Simulation summary

## BiLaBa (space group I4/mmm)
r2SCAN+rVV10 results
nearest-neighbour La–Bi distance: 3.49 Å
nearest-neighbour Ba–Bi distance: 3.64 Å